Computed values

At the MS0 level, Fe3Ni (space group Cmmm, no. 65) shows a unit-cell volume of 90.01 Å³, a number of atoms in the cell of 8 and a volume per atom of 11.25 Å³. At the PET-OMat-S (machine-learned potential) level, platinum monosilicide (space group F-43m, no. 216) shows a unit-cell volume of 159.5 Å³ and a number of formula units Z of 4. At the PBEsol level, MgCdZn2O4 (space group P3m1, no. 156) shows a unit-cell volume of 103.0 Å³ and a number of formula units Z of 1. According to HSE06+D3, ordered MgTe0.5Se0.5 (space group I-42d, no. 122) has a unit-cell volume of 454.2 Å³ and a number of atoms in the cell of 16. At the PBE level, cubic germanium(II) telluride (space group Fm-3m, no. 225) shows a unit-cell volume (Z = 4) of 219.0 Å³ and a volume per atom of 27.37 Å³. At the MACE-MPA-0 (machine-learned potential) level, FeNi2ZnAl2 (space group Pm, no. 6) shows a unit-cell volume of 144.6 Å³ and a number of atoms in the cell of 12. According to r2SCAN, SrMo2O7 (space group P21/c, no. 14) has a unit-cell volume of 634.0 Å³, a number of atoms in the cell of 40 and a volume per atom of 15.85 Å³. At the PBE0 level, zinc aluminate spinel (space group Fd-3m, no. 227) shows a unit-cell volume (56 atoms) of 527.5 Å³. According to PBEsol, ordered Ge0.875Si0.125 (space group P3m1, no. 156) has a unit-cell volume (8 atoms) of 178.9 Å³. According to r2SCAN, Fe5Ga2Al (space group I4/mmm, no. 139) has a unit-cell volume (16 atoms) of 201.3 Å³. According to r2SCAN, Y8NSe4S3 (space group R-3m, no. 166) has a unit-cell volume (hexagonal axes) of 1044 Å³ and a number of formula units Z of 3. At the r²SCAN+rVV10 level, La2PdAg2Bi4 (space group Cmcm, no. 63) shows a unit-cell volume (36 atoms) of 950.4 Å³. According to PET-OMAD-S (machine-learned potential), GaBAsSb (space group Pmm2, no. 25) has a unit-cell volume of 80.52 Å³ and a number of formula units Z of 1. According to r2SCAN, Mg3Pt5O12 (space group Cmmm) has a unit-cell volume (40 atoms) of 445.2 Å³ and a volume per atom of 11.13 Å³. According to PBE+rVV10L, 3R-molybdenum(IV) sulfide (space group R3m, no. 160) has a unit-cell volume (hexagonal axes) of 163.4 Å³ and a number of formula units Z of 3. According to r2SCAN, Ag5SnPbO6 (space group P312, no. 149) has a unit-cell volume (Z = 1) of 191.0 Å³ and a volume per atom of 14.69 Å³. At the r²SCAN+rVV10 level, Ti6N2O (space group P-31m, no. 162) shows a unit-cell volume (Z = 1) of 110.0 Å³. At the PBE0 level, cubic potassium trifluoromanganate shows a unit-cell volume of 74.50 Å³ and a number of formula units Z of 1. According to r²SCAN+rVV10, K3SbSe3 (space group P213, no. 198) has a unit-cell volume (28 atoms) of 915.9 Å³. According to r2SCAN, HfZrCS (space group R3m, no. 160) has a unit-cell volume (hexagonal axes) of 182.1 Å³ and a number of atoms in the cell of 12. At the PET-OMat-S (machine-learned potential) level, LiRh2Ga (space group Fm-3m, no. 225) shows a unit-cell volume (Z = 4) of 211.1 Å³ and a volume per atom of 13.20 Å³. At the BEEF-vdW level, TiOsAl2 (space group F-43m) shows a unit-cell volume (16 atoms) of 233.3 Å³ and a volume per atom of 14.58 Å³. At the r2SCAN level, antiperovskite Sr3NSb shows a unit-cell volume of 140.2 Å³ and a number of formula units Z of 1. According to r²SCAN+rVV10, KCdPuBr6 (space group P-31c, no. 163) has a unit-cell volume of 631.3 Å³ and a number of atoms in the cell of 18. According to MACE-MPA-0 (machine-learned potential), RbCu2AgTeSe (space group Cm, no. 8) has a unit-cell volume (Z = 2) of 382.9 Å³. According to PBEsol, MoMn2Al5 (space group I4/mmm, no. 139) has a unit-cell volume (16 atoms) of 220.2 Å³. At the r2SCAN level, MnAuGa (space group P-6m2, no. 187) shows a unit-cell volume of 49.56 Å³ and a number of atoms in the cell of 3. At the r2SCAN level, GdCu11AlNb3O16 (space group P1, no. 1) shows a unit-cell volume (32 atoms) of 401.6 Å³. At the SCAN+rVV10 level, BaPbIn2N2 (space group Imma) shows a unit-cell volume (24 atoms) of 523.8 Å³. At the PBE level, ZrS2 (space group P21/c) shows a unit-cell volume of 248.2 Å³, a number of atoms in the cell of 12 and a volume per atom of 20.68 Å³. At the PET-OMAD-S+D3(BJ) (machine-learned potential) level, InGa2SbAs2 (space group C2, no. 5) shows a unit-cell volume (12 atoms) of 306.1 Å³. According to r2SCAN, LaRhPdP2 (space group P4/nmm) has a unit-cell volume (Z = 2) of 174.7 Å³.